DFT results

[MACE-MPA-0 (machine-learned potential)] monoclinic SnPb4S5 (C2/m): unit cell volume (20 atoms) = 535.9 Å³
[PET-OMat-S (machine-learned potential)] tetragonal In5Ni2Zr (I4/mmm): unit cell volume (16 atoms) = 307.0 Å³, volume per atom = 19.19 Å³
[GGA-PBEsol] Y2ZnAl (P4/mmm): unit cell volume (4 atoms) = 89.05 Å³
[r²SCAN] orthorhombic AlCo6Fe5 (Immm): unit cell volume = 274.1 Å³, number of formula units Z = 2
[PET-OMat-S (machine-learned potential)] trigonal AgGeBi (P3m1): unit cell volume (Z = 1) = 72.70 Å³, volume per atom = 24.23 Å³
[PET-MAD-S 1.6 (machine-learned potential)] tetragonal Ru2YP2 (I4/mmm): unit cell volume = 155.4 Å³, number of formula units Z = 2, volume per atom = 15.54 Å³
[r2SCAN+rVV10] tetragonal CaRb2I2Br2 (I4/mmm): unit cell volume (14 atoms) = 572.2 Å³
[GGA-PBEsol] zincblende beryllium selenide: unit cell volume = 135.9 Å³, number of formula units Z = 4